Computed values

crystal	space group	functional	result
Hf3Zn	Pmm2	vdW-DF-cx	unit cell volume (Z = 1) 78.92 Å³; volume per atom 19.73 Å³
FeAsSe	P2/m	r2SCAN	unit cell volume 97.14 Å³; number of formula units Z 2; volume per atom 16.19 Å³
B2NP	P-3m1	PET-OMat-S (machine-learned potential)	unit cell volume (4 atoms) 31.31 Å³; volume per atom 7.828 Å³
K2ZnSnSe4	I-42m	MS-PBEl	unit cell volume (16 atoms) 470.1 Å³
GaAlP2	P3m1	SevenNet-0+D3(BJ) (machine-learned potential)	unit cell volume 80.81 Å³; number of formula units Z 1; volume per atom 20.20 Å³
ZrVGa	I4/mmm	HSE06	unit cell volume 204.7 Å³; number of atoms in the cell 12
YCuZn4	R3m	WC	unit cell volume (hexagonal axes, 18 atoms) 287.1 Å³
Ti4Zn2Al3Ga3	Cm	r2SCAN	unit cell volume 368.1 Å³; number of formula units Z 2
Sc3Ir4Hg2	I4/mmm	r2SCAN	unit cell volume 314.3 Å³; number of atoms in the cell 18
CuGaBr4	P-42c	r²SCAN+rVV10	unit cell volume 335.2 Å³; number of formula units Z 2
MoBe2C2	P6_3/mmc	r2SCAN	unit cell volume 80.70 Å³; number of formula units Z 2; volume per atom 8.070 Å³
Tl2InTaS5	I4/mmm	r2SCAN	unit cell volume 1060 Å³; number of atoms in the cell 36
Nb5Si	Cmmm	PET-OMAD-S (machine-learned potential)	unit cell volume (12 atoms) 201.1 Å³
Nd2Ni2Cd	P4/mbm	PBE	unit cell volume 216.3 Å³; number of atoms in the cell 10
InB3N2As2	P3m1	PET-MAD-S 1.6 (machine-learned potential)	unit cell volume (Z = 1) 99.11 Å³
GaInAsSb	P3m1	PBEsol	unit cell volume 113.3 Å³; number of formula units Z 1; volume per atom 28.33 Å³
In3Sc2Os	P4/mmm	HSE06	unit cell volume (Z = 1) 132.9 Å³; volume per atom 22.15 Å³
IrSb6O12	R-3	r2SCAN	unit cell volume (hexagonal axes) 906.3 Å³; number of formula units Z 3
TaNb2Ru5	Pbam	PBEsol	unit cell volume 239.5 Å³; number of atoms in the cell 16
AlInGa4As6	C222	PBE	unit cell volume (24 atoms) 589.6 Å³
In4Al2P3As3	P3m1	GAM	unit cell volume 314.7 Å³; number of formula units Z 1
Hg2Be3S2Te3	Imm2	PET-MAD-S 1.6 (machine-learned potential)	unit cell volume 471.7 Å³; number of atoms in the cell 20
Mn7ZnN2	P4/mmm	r2SCAN	unit cell volume (Z = 1) 121.4 Å³; volume per atom 12.14 Å³
Sm3NbO7	P2_1/c	r2SCAN	unit cell volume (44 atoms) 647.2 Å³